First-principles data

## Sr4Dy4AgCu2AuTe6Se6 (Pm)
r2SCAN+rVV10 results
formation energy: -1.62 eV per atom

## C8H12ClN3O (P-1)
r2SCAN+rVV10 results
formation energy: -0.26 eV per atom

## Mn4ZnGaC2 (P-6m2)
r2SCAN meta-GGA results
remark: doubtful: two programs disagree under PBEsol
formation energy: -0.16 eV per atom

## SbNS (P21/c)
r2SCAN+rVV10 results
formation energy: -0.10 eV per atom

## BaAg2As2 (P4/mmm)
r2SCAN meta-GGA results
formation energy: -0.54 eV per atom

## Cu2VSe4 (P-42m)
HSE06+D3(BJ) results
remark: doubtful: it includes the strain energy of another functional's geometry
formation energy: -0.33 eV per atom

## V3CAs (Cmcm)
r2SCAN meta-GGA results
formation energy: -0.60 eV per atom

## WRhPt (Imm2)
OFR2 results
remark: doubtful: it includes the strain energy of another functional's geometry
formation energy: -0.30 eV per atom